Crystal  Functional  Calculated band gap [eV]
β-oxalic acid (C$_{2}$H$_{2}$O$_{4}$)  PBEsol+D3  3.15